According to r2SCAN+rVV10, GaNbMoO7 (P-3) has a magnetic moment per atom of 0.00 μB per atom.
At the rev-vdW-DF2 level, tetragonal VHg$_2$ (I4/mmm, #139) shows a magnetic moment per atom of 0.00 μB per atom.
According to r2SCAN+U, monoclinic Cr$_2$Ge$_2$O$_7$ (C2/m, #12) has a magnetic moment per atom of 0.00 μB per atom.
According to DFT-r2SCAN, monoclinic Cu$_2$SiS$_3$ (P2$_1$/c, #14) has a magnetic moment per atom of 0.00 μB per atom.
At the r2SCAN+U level, monoclinic KBaTiF$_6$ (C2/c, #15) shows a magnetic moment per atom of 0.11 μB per atom.
According to r2SCAN+U, tetragonal RbBa$_2$Mn$_2$F$_{11}$ (I4/mmm, #139) has a magnetic moment per atom of 0.00 μB per atom.
According to DFT-r2SCAN, monoclinic Rb$_2$EuGaSi$_4$O$_{12}$ (C2/c, #15) has a magnetic moment per atom of 0.30 μB per atom.
At the r2SCAN+rVV10 level, rhombohedral SrHf(BO$_3$)$_2$ (R-3, #148) shows a magnetic moment per atom of 0.00 μB per atom.
At the DFT-r2SCAN level, hexagonal Sc$_2$Co$_{12}$B$_7$ (P-6, #174) shows a magnetic moment per atom of 0.00 μB per atom.
According to r2SCAN+U+rVV10, CdMn2I6 (C2/m) has a magnetic moment per atom of 0.00 μB per atom.
According to DFT-r2SCAN, NiIn4C2 (Pm) has a magnetic moment per atom of 0.00 μB per atom.
According to DFT-PBEsol, orthorhombic Fe$_3$Co$_3$Pt$_2$ (Fmmm, #69) ((010) biaxial strain, ε = -2.25%) has a magnetic moment per atom of 1.67 μB per atom.
At the r2SCANh level, tetragonal AlV$_2$O$_4$ (I4$_1$md, #109) shows a magnetic moment per atom of 0.00 μB per atom.
At the r2SCAN+rVV10 level, rhombohedral RbIn$_2$NpCl$_6$ (R3, #146) shows a magnetic moment per atom of 0.40 μB per atom.
At the DFT-PBEsol level, tetragonal CrIr$_2$Ni$_9$ (P4/mmm, #123) (in the unit cell of CrFe$_2$Ni$_9$) shows a magnetic moment per atom of 0.18 μB per atom.
At the DFT-r2SCAN level, tetragonal Ba$_2$WS$_5$ (I4/mcm, #140) shows a magnetic moment per atom of 0.00 μB per atom.